{"formula": "NiSnSe", "sg": "Pca2_1", "xc": "DFT (r2SCAN)", "unit-cell volume [Å³]": 222.6, "number of atoms in the cell": 12}
{"formula": "Y6Pd4MgGa", "sg": "I4/mmm", "xc": "hybrid DFT (HSE06)", "unit-cell volume (24 atoms) [Å³]": 546.5}
{"formula": "HgPbSe2", "sg": "P3m1", "xc": "PET-MAD-S 1.6 (machine-learned potential)", "unit-cell volume (4 atoms) [Å³]": 138.5}
{"formula": "SrCa2Cu9", "sg": "C2/m", "xc": "PET-MAD-S 1.6 (machine-learned potential)", "unit-cell volume [Å³]": 389.6, "number of atoms in the cell": 24}
{"formula": "SmOCl", "sg": "R-3m", "xc": "r2SCAN+rVV10", "unit-cell volume (hexagonal axes, 18 atoms) [Å³]": 367.9, "volume per atom [Å³]": 20.44}
{"formula": "PbZnTe2", "sg": "I-42d", "xc": "DFT (PBEsol)", "unit-cell volume (Z = 4) [Å³]": 571.2, "volume per atom [Å³]": 35.70}
{"formula": "YNi3Cu2", "sg": "P6/mmm", "xc": "DFT (r2SCAN)", "unit-cell volume [Å³]": 81.84, "number of atoms in the cell": 6, "volume per atom [Å³]": 13.64}
{"formula": "Hf8C3P2N3", "sg": "P-3m1", "xc": "DFT (r2SCAN)", "unit-cell volume [Å³]": 214.4, "number of formula units Z": 1}
{"formula": "SnGeO4", "sg": "P2_1/c", "xc": "rigid-ion Morse (force field)", "unit-cell volume (12 atoms) [Å³]": 119.9}
{"formula": "orthorhombic CaZrO3", "sg": "Pnma", "xc": "rigid-ion Morse (force field)", "unit-cell volume (Z = 4) [Å³]": 258.4}
{"formula": "NaAg3SnTe4", "sg": "P-43m", "xc": "DFT (r2SCAN)", "unit-cell volume (9 atoms) [Å³]": 312.6, "volume per atom [Å³]": 34.73}
{"formula": "cubic PbZrO3", "xc": "DFT (PBEsol)", "unit-cell volume [Å³]": 71.01, "number of formula units Z": 1, "volume per atom [Å³]": 14.20}
{"formula": "Si3GeS4Se4", "sg": "P1", "xc": "rVV10", "unit-cell volume (12 atoms) [Å³]": 307.9}
{"formula": "Cs2ZnO2", "sg": "I4/mmm", "xc": "DFT (r2SCAN)", "unit-cell volume (Z = 2) [Å³]": 268.3}
{"formula": "Au3LiZn2", "sg": "P4/mmm", "xc": "AM05", "unit-cell volume [Å³]": 90.25, "number of formula units Z": 1, "volume per atom [Å³]": 15.04}
{"formula": "MoTeSe", "sg": "P-3m1", "xc": "r2SCAN+rVV10", "unit-cell volume [Å³]": 138.5, "number of formula units Z": 2}